Simulation summary

* Ti2Ni in I4/mmm: r²SCAN energy span of the middle 80% of the occupied nickel d-projected density of states 2.19 eV